First-principles data

- Cu1 Mo1 Ni4 in I422: DFT-PBEsol cell volume (12 atoms) 147.0 Å³
- Cr1 Mn1 Ti1 in I4mm: DFT-PBEsol unit cell volume 73.27 Å³, number of atoms in the cell 6, volume per atom 12.21 Å³
- Pb2 S1 Te1 in C2/m: PET-MAD-S 1.6 (machine-learned potential) volume of the unit cell 491.4 Å³, number of atoms in the cell 16
- La1 Mo1 O6 Tl1 Zn1 in F4̄3m: PET-OMat-S (machine-learned potential) conventional cell volume 522.8 Å³, number of formula units Z 4
- Cu1 Mo1 Rh1 W1 in Pmmm: DFT-PBEsol unit cell volume 55.68 Å³, number of atoms in the cell 4, volume per atom 13.92 Å³
- N3 Ru2 Zr1 in I4/mmm: revTPSS unit cell volume 126.0 Å³, number of formula units Z 2
- LiZrCu4 in F-43m: DFT-HSE06 cell volume (Z = 4) 340.3 Å³, volume per atom 14.18 Å³
- As2 Ca2 Cd1 in Cm: DFT-r2SCAN conventional cell volume 1252 Å³, number of formula units Z 10
- Ga7 Ni16 Zr6 in Fm3̄m: DFT-r2SCAN volume of the conventional unit cell 1561 Å³, number of atoms in the cell 116
- Mg2 O4 Si1 in P3̄m1: r2SCAN-L unit cell volume 145.0 Å³, number of atoms in the cell 14
- Ge3 N8 Si1 Sn2 in R3̄m: PET-OMAD-S (machine-learned potential) volume of the conventional unit cell (hexagonal axes) 449.6 Å³, number of formula units Z 3
- K1 O1 S2 V2 in P4/mmm: r2SCAN+D3(BJ)-ATM conventional cell volume 106.6 Å³, number of formula units Z 1